As3GaIn2 in #164 was studied in DFT-LDA, where its calculated band gap equals 0.00 eV.
Tm3NbO7 in Amm2 was studied in DFT (PBE) (remark: 4f moments left out), where its net magnetic moment equals 0.00 μB/atom.
MgO2Zn in #156 (+1.5% biaxial strain in the (0001) plane) was studied in rigid-ion Morse (force field), where its energy relative to the unstrained cell equals 2.187 meV/atom and its mean in-plane stress, positive in tension equals 1.813 GPa.
Within DFT (PBEsol), antifluorite dirubidium selenide in #225 (remark: without LO-TO splitting) is found to have a highest zone-center phonon frequency of 101 cm-1.